Computed values

formula, symmetry, functional, remark, result
LiCrSe2, P-3m1, PBEsol, -, cell volume V (Z = 1) 70.76 Å³; volume per atom 17.69 Å³
Pr6CoBr10, P-1, r2SCAN+rVV10, -, volume of the unit cell (17 atoms) 574.4 Å³
L21 MgNi2Sn, -, PBEsol, -, cell volume 226.1 Å³; number of formula units Z 4
GdSnN, P4/nmm, MACE-MPA-0 (machine-learned potential), -, cell volume V 133.8 Å³; number of atoms in the cell 6; volume per atom 22.30 Å³
Sn, Ia-3, GFN1-xTB (tight binding), -, unit-cell volume 479.6 Å³; number of atoms in the cell 16; volume per atom 29.97 Å³
BaGa3Al, I-4m2, r2SCAN, -, unit cell volume (10 atoms) 224.0 Å³
LaAu2AlSn, P4/nmm, r2SCAN, -, unit cell volume (10 atoms) 225.0 Å³
BiGaTe, Cm, r2SCAN+rVV10, -, conventional cell volume (12 atoms) 372.1 Å³
NaAs3, R-3m, PBEsol, -, volume of the conventional unit cell (hexagonal axes) 396.6 Å³; number of formula units Z 3
ZrNi2Sn, P63/mmc, r2SCAN, -, unit cell volume 126.7 Å³; number of formula units Z 2
KMnBrCl2, P4/mmm, r2SCAN+U+rVV10, -, cell volume V (Z = 1) 133.5 Å³; volume per atom 26.70 Å³
Al2In2NAsSb2, Fmm2, PBEsol, -, cell volume V (Z = 4) 772.9 Å³
PbZnO2, P4mm, LDA, -, volume of the conventional unit cell (Z = 3) 198.3 Å³
K2LiAlH6, P-3m1, r2SCAN, -, unit cell volume (10 atoms) 132.5 Å³
MnRh, Pm-3m, SevenNet-l3i5 (machine-learned potential), not the ground state, cell volume V (Z = 1) 28.10 Å³
Sc3Cu2Al, P4/mmm, PET-OMat-S (machine-learned potential), -, volume of the unit cell 107.8 Å³; number of formula units Z 1; volume per atom 17.96 Å³
Ba6Mg19Al4, F-43m, BEEF-vdW, -, conventional cell volume 3318 Å³; number of atoms in the cell 116
WTa3, Immm, PET-OMAD-S (machine-learned potential), -, volume of the conventional unit cell 136.3 Å³; number of atoms in the cell 8
Ga2PAs, P3m1, r2SCAN+rVV10, -, cell volume V 255.1 Å³; number of formula units Z 3
HfSnTe4, I-4, PBEsol, -, unit cell volume 433.0 Å³; number of formula units Z 2
Zn6Ga8Sn, R-3, r2SCAN, -, "volume of the conventional unit cell (hexagonal axes, Z = 3) 793.3 Å³; volume per atom 17.63 Å³"
Y2MgNi4Sn3, P-4m2, r2SCAN, -, volume of the unit cell (10 atoms) 188.4 Å³; volume per atom 18.84 Å³
Hf2MoIn, P4/mmm, MACE-MPA-0 (machine-learned potential), -, unit cell volume (Z = 1) 79.85 Å³; volume per atom 19.96 Å³
RbCuCoF7, Pc, r2SCAN+U, -, unit cell volume (20 atoms) 270.0 Å³
RuSi2, Fm-3m, PBEsol, -, conventional cell volume (Z = 4) 179.4 Å³
AlGa3N4, Pmm2, PET-OMat-S (machine-learned potential), -, volume of the unit cell 91.75 Å³; number of formula units Z 1
GdCu6Zn2In4, Immm, PBE+U, -, conventional cell volume (Z = 2) 440.4 Å³; volume per atom 16.94 Å³
TaNb3Au8, Immm, PBEsol, -, volume of the unit cell 403.5 Å³; number of formula units Z 2; volume per atom 16.81 Å³
NiCuAl3, P3m1, PBEsol, -, volume of the unit cell (5 atoms) 70.09 Å³; volume per atom 14.02 Å³
Ti3NbRh4, Pmma, r2SCAN, -, cell volume V (Z = 2) 241.0 Å³
PtCoNiCu3, Cm, EAM (force field), -, volume of the unit cell 279.2 Å³; number of atoms in the cell 24; volume per atom 11.63 Å³
Mg3CdO4, Cmmm, AM05, -, cell volume V (16 atoms) 168.5 Å³